First-principles data

Q: What does r2SCAN give for BaMgAsF (P4/nmm)?
A: The highest phonon frequency is 348 cm-1, the highest longitudinal phonon frequency at gamma is 331 cm-1, the mean phonon frequency is 175 cm-1, the Debye temperature of the mean phonon frequency is 336 K, the widest phonon gap is 18 cm-1 and the zero point energy is 32.6 meV/atom.

Q: What does r²SCAN+rVV10 give for the hexagonal tungsten carbide (10-10)/fcc palladium (111) interface?
A: The work of separation is 4.60 J/m², the shortest distance across is 1.97 Å and the contact potential is 0.307 eV.

Task: estimate the r2SCAN result for Cu3Te2S (Cmcm).
Answer: nearest neighbours (Cu–S) 2.27 Å and nearest neighbours (Cu–Te) 2.52 Å

Task: estimate the r²SCAN+rVV10 result for La3CuSiSe7 (P63).
Answer: magnetic moment 0.00 μB per atom

Task: estimate the r²SCAN+rVV10 result for GaSb-I.
Answer: mean Bader charge (Ga) 0.37 e and mean Bader charge (Sb) -0.37 e

Task: estimate the r²SCAN shifted to the HSE06 gap result for Ag3SiF7 (Cm).
Answer: onset of direct absorption at 1 per μm 3.71 eV, theoretical onset above band gap 0.65 eV, onset of direct absorption at 10 per μm 4.63 eV, direct absorption at 589 nm 0.00 per μm and efficiency of an ideal solar cell 0.5 μm thick by direct absorption 0.6 %

Task: estimate the r²SCAN+U+rVV10 result for Cu2NpBr6 (P21/c).
Answer: largest spin moment within a sphere 3.01 μB and best other order less best altermagnet -0.3 meV per magnetic atom

Task: estimate the r2SCAN result for Y3Zr3TaN8 (R-3m).
Answer: nearest neighbours (Ta–N) 2.13 Å, nearest neighbours (Zr–N) 2.27 Å and nearest neighbours (Y–N) 2.39 Å

Q: What does r²SCAN+rVV10 give for TcI4 (P2/c)?
A: The electron mass (at 4° from c) is 0.84 m_e, the electron mass (along b) is 5.5 m_e and the electron mass (at 4° from the normal to the bc plane) is 13 m_e.

Q: What does HSE06 give for HNiOCl (Cm) (spins parallel)?
A: The theoretical band gap is 4.36 eV.

Q: What does r2SCAN give for Sn-119 Moessbauer spectrometry of Sc5Sn2Bi2 (Cmce)?
A: The isomer shift against CaSnO3 or SnO2 (Sn) is 1.79 mm/s, the quadrupole splitting (Sn) is -0.77 mm/s, the field gradient Vzz (Sn) is 9.32 ×10²¹ V/m² and the field gradient's asymmetry (Sn) is 0.10.

Task: estimate the r2SCAN result for Sr2NiIrGa4 (Amm2).
Answer: colour CIELAB (L*) 78, colour CIELAB (a*) 2, colour CIELAB (b*) 17 and colour CIELAB (C*) 17

Q: What does r2SCAN give for Hf2Pd2Au (Cmcm)?
A: The plasma frequency is 3.50 eV, the rms Fermi velocity is 4.09 ×10⁵ m/s, the resistivity times mean free path is 18.0 ×10⁻¹⁶ Ω m², the lowest plasma frequency is 3.46 eV, the highest plasma frequency is 3.54 eV and the resistivity times mean free path along best axis is 16.2 ×10⁻¹⁶ Ω m².

Q: What does r²SCAN+U give for CaV2O(PO4)2 (Pnma) (at 300 K)?
A: The lattice thermal conductivity is 2.1 W/(m K), the isotopically pure lattice thermal conductivity is 2.1 W/(m K), the lattice thermal conductivity in 100 nm grains is 1.8 W/(m K), the lattice thermal diffusivity is 0.89 mm²/s, the isochoric heat capacity is 2.31 MJ/(m³ K) and the heat capacity weighted anharmonic linewidth percent of frequency is 3.4.

Q: What does r2SCAN give for the Ge2O3F2(110) surface (P-1) (outermost layer half a plane of F, subsurface GeF, from the bulk band edges)?
A: The surface ionization energy is 7.84 eV.

Q: What does r²SCAN+rVV10 give for the (001) surface of Li2Ca9Sn3O4 (Cmmm)?
A: The surface energy is 1.01 J/m².